DFT results

| Compound | Space group | Method | Result |
|---|---|---|---|
| Ni$_{9}$InAl$_{2}$ | P4/mmm | r²SCAN | μ_0M_s 0.23 T; spin polarization P at the Fermi energy -63 % |
| Cs$_{3}$Cu$_{2}$HgF$_{9}$ | P$\bar{3}$m1 | r²SCAN | μ_0M_s 0.097 T; spin polarization P at the Fermi energy -100 % |
| Rb$_{3}$ScCr$_{2}$S$_{6}$ | C2/m | r²SCAN | μ_0M_s 0.26 T |
| SrMnCuAs$_{2}$ | I$\bar{4}$m2 | r²SCAN | μ_0M_s 0.45 T; spin polarization P at the Fermi energy 100 % |
| Gd$_{3}$FeAlS$_{7}$ | P6$_{3}$ | r²SCAN | μ_0M_s 0.33 T |
| BaCoPuSe$_{3}$ | Cmcm | r²SCAN+rVV10 | μ_0M_s 0.22 T; spin polarization P at the Fermi energy 100 % |
| LaBi$_{3}$Mn$_{4}$O$_{12}$ | Pm | r²SCAN+U | μ_0M_s 0.76 T |
| TaNbVRu | F$\bar{4}$3m | r²SCAN | μ_0M_s 0.14 T; spin polarization P at the Fermi energy -71 % |
| SrEuAu$_{2}$Sb$_{2}$ | P$\bar{3}$m1 | r²SCAN+rVV10 | μ_0M_s 0.50 T; spin polarization P at the Fermi energy 73 % |
| Ti3Fe5B2 | P4/mbm | r²SCAN | μ_0M_s 0.36 T; spin polarization P at the Fermi energy -50 % |
| VNi14In | P4/mmm | r²SCAN | μ_0M_s 0.43 T; spin polarization P at the Fermi energy -75 % |
| MgTi$_{2}$S$_{4}$ | C2/m | r²SCAN | μ_0M_s 0.18 T; spin polarization P at the Fermi energy 87 % |